the Bethe-Salpeter equation for an X-ray absorption spectrum (on r2SCAN's bands) gives Ca3Nb2O8 (C2/m, monoclinic) (remark: at one of O's 3 sites) a BSE absorption cross-section at the first O K-edge peak of 2.02 Mb.